Computed values

With vdW-DF2, we obtain for RbKPdBr4 (No. 47) a cell volume V of 261.0 Å³ and a number of formula units Z of 1.
Calculations on La6FeRuBi2 (No. 160) with PET-OMat-S (machine-learned potential) yield a cell volume V (hexagonal axes, Z = 3) of 939.9 Å³.
Calculations on DyGa3Ge3 (R3) with DFT-r2SCAN yield a cell volume V (hexagonal axes) of 937.0 Å³ and a number of formula units Z of 6.
With DFT (LDA), we obtain for HgZn2S3 (Imm2) a cell volume V of 243.6 Å³ and a number of atoms in the cell of 12.